## 2H-tungsten ditelluride (space group No. 194)
HSE06+SOC results
relaxation-time-normalized electrical conductivity of the undoped crystal at 600 K: 0.00092 ×10¹⁸ per Ω m s
relaxation-time-normalized electrical conductivity of the undoped crystal at 900 K: 0.038 ×10¹⁸ per Ω m s